Computed values

Crystal  Symmetry  Case  Method  Result  measured
α-manganese monoarsenide  -  -  DFT-r2SCAN  density 6.20 g/cc; E_hull (compound itself excluded from the hull) -72 meV per atom; E_coh 3.50 eV/atom; electronic density of states at the Fermi level N(E_F) 0.40 per eV per atom  density = 6.17 g/cm³ (powder, 293 K)
CsFe3O4  P-42c  -  r2SCAN+U  density 3.60 g/cc; E_hull (compound itself excluded from the hull) 130 meV per atom  -
Al₂InN₃  P3̄m1, No. 164  -  DFT-PBEsol  density 6.011 g/cc; mean nearest-neighbor separation 2.096 Å; a-axis lattice constant 3.003 Å; lattice parameter c 7.454 Å; mean distance d_avg of the 6 nearest atoms from the In site 2.268 Å  -
MnKH₂F₆  P1̄, No. 2  -  r2SCAN+rVV10  density 2.84 g/cc; E_hull (compound itself excluded from the hull) 11 meV per atom; E_coh 3.92 eV/atom  -
Heusler ScPd2In  Fm-3m  -  DFT-PBE  density 8.66 g/cc; E_hull (compound itself excluded from the hull) -87 meV per atom; E_coh 4.29 eV/atom; electronic density of states at the Fermi level N(E_F) 0.52 per eV per atom  -
ScCu₅S₄  C2/m, No. 12  -  DFT-r2SCAN  density 5.07 g/cc; E_hull (compound itself excluded from the hull) 56 meV per atom; E_coh 4.21 eV/atom  -
Ta₃B₈  P6/mmm, No. 191  -  DFT-r2SCAN  density 9.92 g/cc; E_coh 7.26 eV/atom; electronic density of states at the Fermi level N(E_F) 0.23 per eV per atom  -
BeWCl5  C2/m  -  r2SCAN+U+rVV10  density 3.44 g/cc; E_hull (compound itself excluded from the hull) 55 meV per atom  -
Cr₂CuSe₂SCl  P3m1, No. 156  -  DFT-r2SCAN  density 4.73 g/cc; E_hull (compound itself excluded from the hull) 65 meV per atom; E_coh 3.72 eV/atom; electronic density of states at the Fermi level N(E_F) 0.24 per eV per atom  -
Na₂H₂S₃O₁₀F₂  P1, No. 1  -  r2SCAN+rVV10  density 2.29 g/cc; E_hull (compound itself excluded from the hull) 26 meV per atom; E_coh 4.10 eV/atom  -
LuNi2Si  P63/mmc  -  DFT-r2SCAN  density 9.02 g/cc; E_hull (compound itself excluded from the hull) 21 meV per atom; E_coh 5.30 eV/atom; electronic density of states at the Fermi level N(E_F) 0.51 per eV per atom  -
TiBe  Cmcm  -  DFT-r2SCAN  density 3.64 g/cc; electronic density of states at the Fermi level N(E_F) 0.68 per eV per atom  -
chalcopyrite zinc germanium diphosphide  -  -  DFT-PBE  density 4.05 g/cc; E_hull (compound itself excluded from the hull) -28 meV per atom; E_coh 3.18 eV/atom  density = 4.17 g/cm³ (chalcopyrite)
Hf3PdN  Cmcm  -  r2SCAN+rVV10  density 13.38 g/cc; E_hull (compound itself excluded from the hull) -16 meV per atom; E_coh 7.04 eV/atom; electronic density of states at the Fermi level N(E_F) 0.43 per eV per atom  -
LaCaKH₆  P6̄, No. 174  -  DFT-r2SCAN  density 2.97 g/cc; E_hull (compound itself excluded from the hull) 13 meV per atom; E_coh 2.90 eV/atom  -
NaCl-type caesium iodide  -  -  DFT-r2SCAN  density 3.65 g/cc; E_coh 2.74 eV/atom  CsI (CsCl type, Pm-3m): density = 4.51 g/cm³; CsI (Pm-3m): cohesive energy = 124.7 kcal/mol, or 2.704 eV per atom
Pt₅Mg₃O₁₂  Immm, No. 71  -  DFT-r2SCAN  density 9.26 g/cc; E_coh 4.71 eV/atom  -
Sr2RhTaO6  I4/m  -  r2SCAN+rVV10  density 7.43 g/cc; E_hull (compound itself excluded from the hull) -41 meV per atom; E_coh 6.32 eV/atom  -
Cu2SeI  P-3m1  -  DFT-r2SCAN  density 5.89 g/cc; E_hull (compound itself excluded from the hull) 123 meV per atom; E_coh 2.98 eV/atom; electronic density of states at the Fermi level N(E_F) 0.18 per eV per atom  -
Li₂SeBr₆  P3̄1m, No. 162  -  r2SCAN+rVV10  density 4.04 g/cc; E_hull (compound itself excluded from the hull) -3 meV per atom; E_coh 2.50 eV/atom  -
BiIn₃Cs  P4/nmm, No. 129  -  r2SCAN+rVV10  density 6.71 g/cc; E_hull (compound itself excluded from the hull) 100 meV per atom; E_coh 2.44 eV/atom; electronic density of states at the Fermi level N(E_F) 0.57 per eV per atom  -
elpasolite Cs2NaScBr6  Fm-3m  -  r2SCAN+rVV10  density 4.09 g/cc; E_hull (compound itself excluded from the hull) -13 meV per atom  -
NiKO₂  I4̄2d, No. 122  -  r2SCAN+U  density 3.63 g/cc  -
LiTiCu2  Fm-3m  -  DFT-r2SCAN  density 5.73 g/cc; E_hull (compound itself excluded from the hull) 140 meV per atom; E_coh 3.47 eV/atom; electronic density of states at the Fermi level N(E_F) 0.94 per eV per atom  -
Zr₉Hf₃O₄  R32, No. 155  -  r2SCAN+rVV10  density 8.37 g/cc; E_hull (compound itself excluded from the hull) 4 meV per atom; E_coh 6.87 eV/atom; electronic density of states at the Fermi level N(E_F) 0.34 per eV per atom  -
ScCo2Zn3  P6/mmm  no spin  DFT-r2SCAN  density 7.09 g/cc; E_coh 3.05 eV/atom; electronic density of states at the Fermi level N(E_F) 1.353 per eV per atom  -
Na11Au9  R-3m  -  DFT-r2SCAN  density 7.83 g/cc; E_coh 2.44 eV/atom; electronic density of states at the Fermi level N(E_F) 0.29 per eV per atom  -
PbCl₂·2H₂O  P2₁, No. 4  -  r2SCAN+rVV10  density 4.12 g/cc; E_hull (compound itself excluded from the hull) 14 meV per atom; E_coh 3.49 eV/atom  -
Lu2CuAlO5  P-6m2  -  DFT-r2SCAN  density 7.58 g/cc; E_hull (compound itself excluded from the hull) 60 meV per atom; E_coh 6.48 eV/atom  -
Y₃Li₄S₅  R3̄m, No. 166  -  r2SCAN+rVV10  density 3.49 g/cc; E_hull (compound itself excluded from the hull) 44 meV per atom; E_coh 4.77 eV/atom; electronic density of states at the Fermi level N(E_F) 0.27 per eV per atom  -
YSnF7  P21  -  DFT-r2SCAN  density 4.20 g/cc; E_hull (compound itself excluded from the hull) 8 meV per atom; E_coh 5.01 eV/atom  -
Ba₂RaCl₆  P3̄m1, No. 164  -  r2SCAN+rVV10  density 3.97 g/cc; E_hull (compound itself excluded from the hull) 17 meV per atom; E_coh 4.55 eV/atom  -